At the the study of doping limits (r2SCAN, against HSE06's band edges) level, Cd5Sn3Ge2N10 (I-4) shows a p-type doping limit above the valence-band top of 1.46 eV and a n-type doping limit below the conduction-band bottom of -1.97 eV.